Computed values

Al$_{5}$O$_{3}$N$_{3}$ (space group Pmm2, no. 25), holes in the valence band by r2SCAN + spin-orbit coupling → S (300 K, doping 1e+18 cm⁻³) 730 uV/K, S (300 K, doping 1e+19 cm⁻³) 531 uV/K, S (300 K, doping 1e+20 cm⁻³) 331 uV/K, S (300 K, doping 1e+21 cm⁻³) 121 uV/K
K$_{2}$MgCl$_{4}$ (space group I4/mmm, no. 139), holes in the valence band by r2SCAN + spin-orbit coupling → S (300 K, doping 1e+18 cm⁻³) 684 uV/K, S (300 K, doping 1e+19 cm⁻³) 486 uV/K, S (300 K, doping 1e+20 cm⁻³) 291 uV/K, S (300 K, doping 1e+21 cm⁻³) 126 uV/K
Cd$_{4}$BeSe$_{5}$ (space group I$\bar{4}$, no. 82), conduction electrons by r2SCAN + spin-orbit coupling → S (300 K, doping 1e+18 cm⁻³) -236 uV/K, S (300 K, doping 1e+19 cm⁻³) -84 uV/K, S (300 K, doping 1e+20 cm⁻³) -23 uV/K
kieserite (MgSO$_{4}$·H$_{2}$O), conduction electrons by HSE06 + spin-orbit coupling → S (300 K, doping 1e+18 cm⁻³) -405 uV/K, S (300 K, doping 1e+19 cm⁻³) -214 uV/K, S (300 K, doping 1e+20 cm⁻³) -69 uV/K
Ba3V2S8 (space group R-3m), electrons by r2SCAN + spin-orbit coupling (remark: The undoped crystal's own electrons and holes change the coefficient by 10 μV/K or more up to 10¹⁸ per cm³ at 900 K, and the second set's often at heavier doping and lower temperature too. Those values hang on the gap, and on giving electrons and holes the same relaxation time. r2SCAN usually makes a gap too narrow. HSE06 gives these bands a gap of 2.12 eV) → S (300 K, doping 1e+18 cm⁻³) -691 uV/K, S (300 K, doping 1e+19 cm⁻³) -493 uV/K, S (300 K, doping 1e+20 cm⁻³) -295 uV/K, S (300 K, doping 1e+21 cm⁻³) -105 uV/K
InS (space group R$\bar{3}$m, no. 166), holes in the valence band by HSE06 + spin-orbit coupling → S (300 K, doping 1e+18 cm⁻³) 469 uV/K, S (300 K, doping 1e+19 cm⁻³) 274 uV/K, S (300 K, doping 1e+20 cm⁻³) 105 uV/K, S (300 K, doping 1e+21 cm⁻³) 24 uV/K
Sr$_{2}$AgCuO$_{4}$ (space group P4/mmm, no. 123), conduction electrons by HSE06 + spin-orbit coupling → S (300 K, doping 1e+18 cm⁻³) 16 uV/K, S (300 K, doping 1e+19 cm⁻³) 16 uV/K, S (300 K, doping 1e+20 cm⁻³) 16 uV/K, S (300 K, doping 1e+21 cm⁻³) 14 uV/K
Sr$_{2}$BiScO$_{6}$ (space group P2$_{1}$/c, no. 14), holes in the valence band by r2SCAN + spin-orbit coupling → S (300 K, doping 1e+18 cm⁻³) 781 uV/K, S (300 K, doping 1e+19 cm⁻³) 582 uV/K, S (300 K, doping 1e+20 cm⁻³) 385 uV/K, S (300 K, doping 1e+21 cm⁻³) 192 uV/K
Zn(OH)F (space group Pnma, no. 62), conduction electrons by r2SCAN + spin-orbit coupling → S (300 K, doping 1e+18 cm⁻³) -379 uV/K, S (300 K, doping 1e+19 cm⁻³) -190 uV/K, S (300 K, doping 1e+20 cm⁻³) -57 uV/K
MgGaAlTe$_{4}$ (space group I$\bar{4}$, no. 82), holes in the valence band by r2SCAN + spin-orbit coupling → S (300 K, doping 1e+18 cm⁻³) 517 uV/K, S (300 K, doping 1e+19 cm⁻³) 325 uV/K, S (300 K, doping 1e+20 cm⁻³) 157 uV/K, S (300 K, doping 1e+21 cm⁻³) 50 uV/K
In$_{6}$WO$_{12}$ (space group R$\bar{3}$, no. 148), conduction electrons by r2SCAN + spin-orbit coupling → S (300 K, doping 1e+18 cm⁻³) -327 uV/K, S (300 K, doping 1e+19 cm⁻³) -147 uV/K, S (300 K, doping 1e+20 cm⁻³) -39 uV/K
Na2MgB4N4H20 (space group I41/a), electrons by r2SCAN + spin-orbit coupling → S (300 K, doping 1e+18 cm⁻³) -523 uV/K, S (300 K, doping 1e+19 cm⁻³) -327 uV/K, S (300 K, doping 1e+20 cm⁻³) -147 uV/K, S (300 K, doping 1e+21 cm⁻³) -35 uV/K
Sr$_{3}$Al$_{2}$Ge$_{2}$ (space group Immm, no. 71), holes in the valence band by r2SCAN + spin-orbit coupling (remark: The undoped crystal's own electrons and holes change the coefficient by 10 μV/K or more up to 10²¹ per cm³ at 300 K, up to 10²¹ at 600 K and up to 10²¹ at 900 K, and the second set's often at heavier doping and lower temperature too. Those values, of which some even have their sign reversed, hang on the overlap, and on giving electrons and holes the same relaxation time. r2SCAN can close a real gap. HSE06 gives these bands no gap) → S (300 K, doping 1e+18 cm⁻³) -2 uV/K, S (300 K, doping 1e+19 cm⁻³) -2 uV/K, S (300 K, doping 1e+20 cm⁻³) -2 uV/K, S (300 K, doping 1e+21 cm⁻³) -6 uV/K
wurtz-kesterite Cu$_{2}$ZnSiS$_{4}$, conduction electrons by r2SCAN + spin-orbit coupling → S (300 K, doping 1e+18 cm⁻³) -314 uV/K, S (300 K, doping 1e+19 cm⁻³) -140 uV/K, S (300 K, doping 1e+20 cm⁻³) -94 uV/K, S (300 K, doping 1e+21 cm⁻³) -47 uV/K
AgInF$_{4}$ (space group P2$_{1}$/c, no. 14), holes in the valence band by r2SCAN + spin-orbit coupling (remark: The undoped crystal's own electrons and holes change the coefficient by 10 μV/K or more up to 10¹⁸ per cm³ at 900 K, and the second set's often at heavier doping and lower temperature too. Those values hang on the gap, and on giving electrons and holes the same relaxation time. r2SCAN usually makes a gap too narrow. HSE06 gives these bands a gap of 2.61 eV; The holes are so heavy that they may hop rather than move in bands, which the calculation assumes) → S (300 K, doping 1e+18 cm⁻³) 712 uV/K, S (300 K, doping 1e+19 cm⁻³) 514 uV/K, S (300 K, doping 1e+20 cm⁻³) 317 uV/K, S (300 K, doping 1e+21 cm⁻³) 129 uV/K
cotunnite-type CaF$_{2}$, holes in the valence band by r2SCAN + spin-orbit coupling (remark: The holes are so heavy that they may hop rather than move in bands, which the calculation assumes) → S (300 K, doping 1e+18 cm⁻³) 758 uV/K, S (300 K, doping 1e+19 cm⁻³) 560 uV/K, S (300 K, doping 1e+20 cm⁻³) 368 uV/K, S (300 K, doping 1e+21 cm⁻³) 204 uV/K